At the r²SCAN+rVV10 level, monoclinic Tl3La2TbS6 [C2/m, #12] shows an electrons per atom (filled shells, Tb 5d) of 1.8, an electrons per atom (filled shells, S 3p) of 4.7 and a band centre from the valence band top (filled shells, S 3p) of -2.23 eV.
At the r²SCAN level, orthorhombic Ti3CuGa2 [Cmmm, #65] shows an electrons per atom (filled shells, Ti 3d) of 2.9, a band centre from the Fermi level (filled shells, Ti 3d) of -1.78 eV, an electrons per atom (filled shells, Cu 3d) of 9.6, a band centre from the Fermi level (filled shells, Cu 3d) of -3.34 eV, an electrons per atom (filled shells, Ga 4s) of 1.2 and a band centre from the Fermi level (filled shells, Ga 4s) of -6.94 eV.
At the r²SCAN level, orthorhombic BaIrO2 [Cmcm, #63] shows an electrons per atom (filled shells, Ba 5p) of 5.9, a band centre from the Fermi level (filled shells, Ba 5p) of -12.99 eV, an electrons per atom (filled shells, Ir 5d) of 7.4, a band centre from the Fermi level (filled shells, Ir 5d) of -2.89 eV, an electrons per atom (filled shells, O 2p) of 5.0 and a band centre from the Fermi level (filled shells, O 2p) of -4.71 eV.
At the r²SCAN level, bcc elemental thallium shows an electrons per atom (filled shells, Tl 6s) of 1.6, a band centre from the Fermi level (filled shells, Tl 6s) of -5.73 eV, an electrons per atom (filled shells, Tl 6p) of 1.5 and a band centre from the Fermi level (filled shells, Tl 6p) of -3.19 eV.
At the r²SCAN+rVV10 level, monoclinic RbK2TlCl4 [P2/m, #10] shows an electrons per atom (filled shells, Tl 6p) of 0.8, an electrons per atom (filled shells, Cl 3p) of 5.7 and a band centre from the valence band top (filled shells, Cl 3p) of -1.32 eV.
At the r²SCAN+rVV10 level, tetragonal Tl2TeBr6 [P4/mnc, #128] shows an electrons per atom (filled shells, Br 4p) of 5.3 and a band centre from the valence band top (filled shells, Br 4p) of -1.80 eV.
According to r²SCAN, tetragonal Ba2PdPt4Ga3 [P-4m2, #115] has an electrons per atom (filled shells, Ba 5p) of 5.9, a band centre from the Fermi level (filled shells, Ba 5p) of -13.16 eV, an electrons per atom (filled shells, Pd 4d) of 9.4, a band centre from the Fermi level (filled shells, Pd 4d) of -2.41 eV, an electrons per atom (filled shells, Pt 5d) of 9.1 and a band centre from the Fermi level (filled shells, Pt 5d) of -3.20 eV.
According to r²SCAN, tetragonal Pd12InSn3 [P4/mmm, #123] has an electrons per atom (filled shells, Sn 5s) of 1.4, a band centre from the Fermi level (filled shells, Sn 5s) of -7.48 eV, an electrons per atom (filled shells, Sn 5p) of 2.4 and a band centre from the Fermi level (filled shells, Sn 5p) of -4.17 eV.